Computed values

Formula & Theory & Remark & Result \\
\hline
largely disordered AgPb/a-ZrO₂ & r2SCAN & a learned potential made the glass; this method failed its lab check & Φm,eff 3.974 eV \\
crystalline ZrAlN2 on amorphous HfO2 with 2 O/nm² between them & r2SCAN & a learned potential made the glass; this method failed its lab check & Φm,eff 3.395 eV \\
largely disordered AuCd/a-HfO₂, with 2 interfacial O atoms per nm² & r2SCAN & a learned potential made the glass; this method failed its lab check & Φm,eff 4.798 eV \\
CrRu/a-ZrO₂ & r2SCAN & a learned potential made the glass; this method failed a lab check: effective work function on HfO₂ & Φm,eff 4.262 eV \\
AgSc on amorphous SiO2 & r2SCAN & a learned potential made the glass & Φm,eff 3.387 eV; vacuum work function of the separated metal slab 3.154 eV \\
PbRu/a-SiO₂ & r2SCAN & a learned potential made the glass & Φm,eff 4.069 eV; vacuum work function of the separated metal slab 3.951 eV; unrelaxed work of adhesion 0.082 J m-2 \\
crystalline Ir₃Ta/a-HfO₂ & r2SCAN & a learned potential made the glass; this method failed its lab check & Φm,eff 4.551 eV \\
crystalline Ta₃W/a-HfSiO₄, with 2 interfacial O atoms per nm² & r2SCAN & a learned potential made the glass; this method failed its lab check & Φm,eff 4.169 eV \\
Ir₃Al/a-SiO₂ & r2SCAN & a learned potential made the glass & Φm,eff 4.717 eV; vacuum work function of the separated metal slab 4.698 eV; unrelaxed work of adhesion 1.076 J m-2 \\